rhombohedral BaHfB2O6 (R-3c), F substituting for O, under the most favorable growth conditions for the defect by r²SCAN with HSE06 band edges (remark: further charges may be stable) -> defect formation energy at mid-gap 0.61 eV
clinopyroxene zinc metasilicate (C2/c), Cl substituting for O, Wyckoff site 8f, x = 0.12, y = 0.26, z = 0.13, optimal growth conditions for forming this defect by r²SCAN with HSE06 band edges -> defect formation energy at mid-gap 1.38 eV